First-principles data

When YPdAl<sub>4</sub> (space group Cmcm) is calculated with r2SCAN, the Fermi-level density of states is 0.31 per eV per atom.
When A15 Nb<sub>3</sub>Te(110)/tetragonal TiAlN<sub>2</sub>(001) [rock salt (100)] is calculated with r2SCAN+rVV10, the separation work is 3.44 J/m², the closest atomic contact across the interface is 2.17 Å and the contact potential difference V<sub>CPD</sub> is 1.98 eV.
When PbFe<sub>2</sub>I<sub>8</sub> (space group C2/m) is calculated with r2SCAN+U+rVV10, the average volume of lead atoms by Bader partitioning is 26.8 Å3, the average volume of iron atoms by Bader partitioning is 14.1 Å3 and the average volume of iodine atoms by Bader partitioning is 49.9 Å3.
We ran HSE06 + SOC on Ge2TeSe (space group R3m) and found that its intrinsic Seebeck coefficient at 300 K with DOS scattering is -60 uV/K, its intrinsic Seebeck coefficient at 600 K with DOS scattering is 24 uV/K and its intrinsic Seebeck coefficient at 900 K with DOS scattering is 25 uV/K.
We ran HSE06 with r2SCAN's spin-orbit shift on PtTeS on TeO2 and found that its calculated band gap E<sub>g</sub> of TeO<sub>2</sub> is 3.665 eV and its calculated band gap E<sub>g</sub> of PtTeS is 1.230 eV.
We ran r2SCAN on Ti2NbMo3 (space group Cmmm) and found that its plasma energy is 5.94 eV, its rms Fermi velocity ⟨v_F²⟩^(1/2) is 3.93 ×10⁵ m/s, its interconnect figure of merit ρλ is 6.16 ×10⁻¹⁶ Ω m², its minimum plasma energy ħω_p is 5.39 eV, its largest principal plasma frequency is 6.86 eV and its resistivity–mean free path product along the best axis is 4.71 ×10⁻¹⁶ Ω m².
When RaRhF6 (space group R-3m) is calculated with r2SCAN, the crystallographic density D<sub>x</sub> is 5.99 g/cc.
We ran r2SCAN on Ca5ZnO6 (space group C2/m) and found that its crystallographic density D<sub>x</sub> is 3.84 g/cc, its formation energy ΔE<sub>cp</sub> relative to the most competing phases is 57 meV per atom and its E<sub>coh</sub> is 5.30 eV per atom.
When C<sub>7</sub>H<sub>7</sub>N<sub>3</sub>O<sub>2</sub>S (space group P-1) is calculated with r2SCAN+rVV10, the occupation n_2p per N atom is 3.2, the VBM-referenced center of mass of the occupied N 2p partial DOS is -6.40 eV, the occupation n_3p per S atom is 4.4 and the VBM-referenced center of mass of the occupied S 3p partial DOS is -1.08 eV.
When Mg<sub>2</sub>Co<sub>2</sub>Pb (space group P4/mbm) is calculated with PBEsol, the K<sub>0</sub> is 86 GPa.
We ran r2SCAN+rVV10 on IrWTe<sub>4</sub> (space group Cm) and found that its elastic stiffness constant C<sub>46</sub> is -8.2 GPa.
When H in an interstitial position in LaAg<sub>3</sub>P<sub>2</sub>S<sub>8</sub> (space group C2/c) is calculated with r2SCAN with HSE06 band edges, the transition level ε(+1/-1) measured from the VBM is 1.75 eV and the transition level ε(+1/-1) measured down from the CBM is 1.29 eV.
When HoTm<sub>2</sub>YN<sub>4</sub> (space group P2/m) is calculated with r2SCAN shifted to the HSE06 gap, the refractive index in the long-wavelength limit is 2.95, the high-frequency dielectric constant is 8.70, the RI at 589 nm is 3.01, the birefringence in the long-wavelength limit is 0.003, the birefringence (λ = 589 nm) is 0.008 and the absorption threshold for vertical transitions at α = 1 μm⁻¹ is 1.40 eV.
We ran HSE06 on an ultrathin sheet of Hf<sub>3</sub>TiS<sub>8</sub> (at the lattice parameters of Hf<sub>3</sub>TiSe<sub>8</sub>) and found that its CBM depth below vacuum is 5.33 eV.
When Li<sub>2</sub>La<sub>3</sub>Pb<sub>4</sub> (space group C2/m) is calculated with r2SCAN, the occupation n_6p per Pb atom is 2.9 and the occupied Pb 6p band center relative to the Fermi level is -1.80 eV.
We ran LDA on CsAuCaTe<sub>2</sub> (space group Cmme) (remark: doubtful: it includes the strain energy of another functional's geometry) and found that its ΔH<sub>f</sub> is -0.93 eV per atom.
When a sheet of TiSe2 (space group R-3m) (1 layer) is calculated with r2SCAN+D3(BJ), the cleavage energy is 0.38 J/m².
When Li<sub>2</sub>SrGeTe<sub>4</sub> (space group I-42m) is calculated with r2SCAN+rVV10, the crystallographic density D<sub>x</sub> is 4.72 g/cc, the formation energy ΔE<sub>cp</sub> relative to the most competing phases is 6 meV per atom and the E<sub>coh</sub> is 3.37 eV per atom.
We ran r2SCAN on Li6OsO6 (space group R-3) and found that its main component V<sub>zz</sub> of the EFG tensor at Li is -0.135 ×10²¹ V/m², its modulus of the lithium nuclear quadrupole coupling e²Qq/h is 0.130 MHz, its highest nuclear quadrupole resonance frequency of lithium is 0.067 MHz, its main component V<sub>zz</sub> of the EFG tensor at O is 6.67 ×10²¹ V/m² and its oxygen electric field gradient (EFG) asymmetry parameter is 0.27.
When AgAu<sub>2</sub>In (space group Cmc2<sub>1</sub>) is calculated with SevenNet-0 (machine-learned potential) (remark: doubtful: it relaxed to a cell whose proportions differ from the given one's by over 8%; without LO-TO splitting), the highest optical phonon frequency at Γ is 150 cm-1.
We ran r2SCAN+U on Co<sub>5</sub>V<sub>2</sub>O<sub>8</sub>(OH)<sub>4</sub> (space group C2/m) and found that its average volume per atom is 9.8 Å³/atom.
When the P-vacancy pair (P<sub>Si</sub>–V<sub>Hf</sub>) in HfSiO<sub>4</sub> (space group I4<sub>1</sub>/amd) is calculated with HSE06 (remark: P_Si–v_Hf can rearrange into a lower defect), the transition level ε(-1/-3) measured from the VBM is 1.89 eV and the transition level ε(-1/-3) measured down from the CBM is 5.35 eV.
When Ag2Zn2Sn (space group P4/mbm) is calculated with r2SCAN, the product of resistivity and electron mean free path along the least favourable axis is 10.8 ×10⁻¹⁶ Ω m².
We ran HSE12s on InScN<sub>2</sub> (space group P-3m1) (ordered, space group P-3m1, 50% unlike pairs) and found that its calculated bandgap energy is 2.21 eV.
When VP<sub>2</sub>O<sub>7</sub> (space group P-1) is calculated with r2SCAN+U, the valence band edge splitting ΔE<sub>v</sub> between spin channels is 1.23 eV and the energy separation between the spin-up and spin-down conduction band minima is 0.83 eV.
When Na<sub>2</sub>AgAuSe<sub>2</sub> (space group P-6m2) is calculated with SCAN, the DOS within ~0.2 eV of E<sub>F</sub> is 0.036 states/eV per atom.
When C<sub>3</sub>H<sub>5</sub>Sb<sub>3</sub>O<sub>8</sub> (space group Cmc2<sub>1</sub>) is calculated with rVV10 (remark: without LO-TO splitting), the highest optical phonon frequency at Γ is 3052 cm-1.
When neutral interstitial Sn in CuSnSbSe<sub>3</sub> (space group P2<sub>1</sub>/m) (relative to the pure elements, supercell of 24 atoms) is calculated with rev-vdW-DF2 (remark: doubtful: it includes the strain energy of another functional's geometry), the ΔE<sub>f</sub> is 0.71 eV.
We ran TPSS on In<sub>5</sub>GaAl<sub>2</sub>Sb<sub>8</sub> (space group Cm) (ε<sub>biax</sub> = +3% in the (001) plane) and found that its DOS within ~0.4 eV of E<sub>F</sub> is 0.399 states/eV per atom.
We ran PBEsol on a (001) slab of Zr<sub>2</sub>TiRh<sub>3</sub> (space group Immm) (7.3 Å slab) and found that its γ<sub>surf</sub> is 1.72 J/m².
We ran r2SCAN+rVV10 on SrCdBiI (space group R-3m) and found that its electron effective mass m* is 0.08 m_e.
We ran r2SCAN+rVV10 on C<sub>16</sub>H<sub>40</sub>CuN<sub>14</sub> (space group I4/m) and found that its K/G is 4.74, its longitudinal sound velocity v<sub>L</sub> is 3.36 km s⁻¹, its shear-wave speed c<sub>s</sub> is 1.36 km s⁻¹, its v<sub>m</sub> is 1.54 km s⁻¹, its θ<sub>D</sub> is 224 K and its minimum lattice contribution to the thermal conductivity is 0.80 W/(m·K).